* KCuTiI6 [R3]: r²SCAN+rVV10 cell volume V (hexagonal axes, Z = 3) 1035 Å³, volume per atom 38.33 Å³
* Ga2Al2P3Sb [Cmm2]: PBEsol cell volume V 355.7 Å³, number of atoms in the cell 16